Computed values

Sn2Ac2O7 (No. 227) was studied in r2SCAN, where its unit cell volume equals 1305 Å³, its number of formula units Z equals 8 and its volume per atom equals 14.83 Å³.
Within r2SCAN, CdPbF6 (No. 148) is found to have a unit cell volume (hexagonal axes, 24 atoms) of 375.1 Å³ and a volume per atom of 15.63 Å³.
SnTh2K2Te6 (No. 12) was studied in r2SCAN+rVV10, where its unit cell volume equals 876.9 Å³, its number of atoms in the cell equals 22 and its volume per atom equals 39.86 Å³.
Within optB86b-vdW, CdNH3I2 (No. 8) is found to have a volume of the unit cell of 289.5 Å³ and a number of formula units Z of 2.
HfAl10Tl8Cs2Ge9O40 (No. 81) was studied in HSE06, where its unit cell volume (70 atoms) equals 1336 Å³.
FrFeF6 (R-3m) was studied in HSE06 (remark: doubtful: two programs disagree under PBEsol), where its cell volume (hexagonal axes) equals 460.8 Å³ and its number of formula units Z equals 3.
AlIn4N5 (No. 12) was studied in PBEsol, where its cell volume V equals 234.1 Å³ and its number of formula units Z equals 2.
Within PBEsol, Zr2O (No. 164) is found to have a volume of the conventional unit cell of 47.14 Å³ and a number of formula units Z of 1.